Simulation summary

Calculations on Rb3AuI2 in I4/mmm, tetragonal with AM05 yield a unit cell volume of 595.2 Å³, a number of atoms in the cell of 12 and a volume per atom of 49.60 Å³.